Calculated properties

crystal	symmetry	method	result	experimental value
KHg(SCN)3	P21/m	r²SCAN	shear modulus 5.2 GPa; E 13.8 GPa; ν 0.32; ρ 2.98 g/cc; bulk modulus 12.4 GPa; universal anisotropic index 1.7	KHg(SCN)3 (monoclinic): density = 3 g/cm³
Sm3Si2O6Cl5	C2/m	r²SCAN	shear modulus 28.0 GPa; E 71.1 GPa; ν 0.27; ρ 3.97 g/cc; bulk modulus 49.7 GPa; universal anisotropic index 1.5	-
BaNi(PO4)2	C2/m	r2SCAN+U	shear modulus 51.5 GPa; E 127 GPa; ν 0.23; ρ 4.22 g/cc; bulk modulus 70.2 GPa; universal anisotropic index 0.68	-
Ag3FeF8	P1	r2SCAN+U	shear modulus 9.5 GPa; E 26.1 GPa; ν 0.37; ρ 4.47 g/cc; bulk modulus 28.5 GPa; universal anisotropic index 2.3	-
delafossite YCuO2	R-3m	r²SCAN	shear modulus 36.5 GPa; E 99.9 GPa; ν 0.37; ρ 5.00 g/cc; bulk modulus 124 GPa; universal anisotropic index 3.5	-
HfTaMnFe	F-43m	r²SCAN	shear modulus 110 GPa; E 282 GPa; ν 0.28; ρ 13.4 g/cc; bulk modulus 216 GPa; universal anisotropic index 0.56	-
CoS6F2	P-1	r2SCAN+rVV10	shear modulus 13.5 GPa; E 34.1 GPa; ν 0.26; ρ 2.98 g/cc; bulk modulus 20.6 GPa; universal anisotropic index 4.1	-
CrTiMoO6	P42nm	r2SCAN+U	shear modulus 116 GPa; E 299 GPa; ν 0.29; ρ 5.11 g/cc; bulk modulus 236 GPa; universal anisotropic index 1.3	-
LaNiRhSnSb	P4/nmm	r²SCAN	shear modulus 36.9 GPa; E 99.5 GPa; ν 0.35; ρ 8.57 g/cc; bulk modulus 109 GPa; universal anisotropic index 0.56	-
Ga5As3Te3	Pmm2	r²SCAN	shear modulus 32 GPa; E 78 GPa	-
TaVRhPt	Pmmm	r²SCAN	shear modulus 120 GPa; E 309 GPa; ν 0.28; ρ 14.7 g/cc; bulk modulus 235 GPa; universal anisotropic index 0.89	-
Sr2GaTaO6	Fm-3m	r²SCAN	shear modulus 104 GPa; E 262 GPa; ν 0.26; ρ 7.05 g/cc; bulk modulus 183 GPa; universal anisotropic index 0.04	-
La6Bi3SbAs2	C2/m	r2SCAN+rVV10	shear modulus 34.7 GPa; E 87.0 GPa; ν 0.25; ρ 7.12 g/cc; bulk modulus 59.1 GPa; universal anisotropic index 1.3	-
C13H20Br2O5	P1	r2SCAN+rVV10	shear modulus 3.8 GPa; E 10.4 GPa; ν 0.35; ρ 1.83 g/cc; bulk modulus 11.2 GPa; universal anisotropic index 2.7	-
Ba2ZrO3	Immm	r²SCAN	shear modulus 44.2 GPa; E 113 GPa; ν 0.27; ρ 5.97 g/cc; bulk modulus 76.2 GPa; universal anisotropic index 0.76	-
Nb4Mn5Al	P4/mmm	r²SCAN	shear modulus 83.7 GPa; E 216 GPa; ν 0.29; ρ 7.65 g/cc; bulk modulus 171 GPa; universal anisotropic index 0.09	-
Cu3WO6	R-3	r2SCAN+U	shear modulus 76 GPa; E 199 GPa	-
V2CS	P63/mmc	r²SCAN	shear modulus 108 GPa; E 267 GPa; ν 0.23; ρ 5.37 g/cc; bulk modulus 165 GPa; universal anisotropic index 0.22	-
Sr3Ge2B6O16	P-1	r²SCAN	shear modulus 51.0 GPa; E 129 GPa; ν 0.27; ρ 4.10 g/cc; bulk modulus 89.3 GPa; universal anisotropic index 0.84	-
CoNi3Si4	P21/m	r²SCAN	shear modulus 90 GPa; E 234 GPa	-
Zr4CoGa12	Im-3m	r²SCAN	shear modulus 57.4 GPa; E 148 GPa; ν 0.29; ρ 7.47 g/cc; bulk modulus 115 GPa; universal anisotropic index 0.05	-
Pd6Au5Sb	Immm	r²SCAN	shear modulus 38.9 GPa; E 108 GPa; ν 0.39; ρ 14.6 g/cc; bulk modulus 156 GPa; universal anisotropic index 2.3	-
PdAu2Zn6	C2/m	r²SCAN	shear modulus 37.0 GPa; E 101 GPa; ν 0.37; ρ 11.2 g/cc; bulk modulus 128 GPa; universal anisotropic index 4.2	-
YNi4Si	Cmmm	r²SCAN	shear modulus 79 GPa; E 206 GPa	-